First-principles data

r2SCAN+rVV10 predicts that a-In35.8Sn3.5O60.7 (remark: a learned potential made the glass; this method failed its lab check; its conductivities tend to be low) has an AF thermal conductivity at 300 K of 0.822 W/(m·K) and a Dth at 300 K of 0.331 mm²/s.